DFT results

Crystal & Symmetry & System & Theory & Vacuum work function [eV] \\
\hline
tetragonal WSi(103) surface & No. 129 & - & DFT-r2SCAN & 4.50 \\
trigonal Ti$_2$Co$_3$Sn(10-11) surface & No. 164 & - & DFT-r2SCAN & 3.31 \\
tetragonal ScNbCo$_2$(110) surface & No. 123 & 6.4 Å film & DFT (LDA) & 3.72 \\
hexagonal Hf$_3$Zr$_3$AuSb$_2$(10-10) surface & No. 189 & 20.0 Å film & r2SCAN+SOC & 4.01 \\
Pt2Ge3 & Pnma & (410) surface, ending in Ge over Pt & DFT-r2SCAN & 4.76 \\
hexagonal PrNi$_4$B(0001) surface & No. 191 & terminated by 3 Ni, with PrB$_2$ beneath & DFT-r2SCAN & 4.87 \\
orthorhombic PuOsB$_4$(221) surface & No. 65 & terminated by 2 B, with B beneath & DFT-r2SCAN & 4.01 \\
hexagonal Cu$_3$In(0001) surface & No. 194 & 4.3 Å film & PBEsol+D3(BJ) & 4.53 \\
triclinic Ag$_7$Cu$_2$(010) surface & No. 2 & 9.6 Å film & DFT-r2SCAN & 4.08 \\
orthorhombic Co$_2$Be(011) surface & No. 62 & - & DFT-r2SCAN & 4.82 \\
cubic NbIrZn(210) surface & No. 216 & - & DFT-r2SCAN & 4.33 \\
B2 HfRu(110) surface & - & - & DFT-r2SCAN & 4.36 \\